First-principles data

Compound, Functional, Result
Fm-3m Cs2SnCl6(111) on P63/mmc MoTe2(0001), r²SCAN+rVV10, ideal work of separation (W_sep) 0.276 J/m²; closest atomic contact across the interface 3.95 Å; interfacial dipole -0.268 eV
PtSe2 (0001)/Ta2Ni (110), r²SCAN+rVV10, ideal work of separation (W_sep) 2.53 J/m²; closest atomic contact across the interface 2.53 Å; contact potential difference 0.97 eV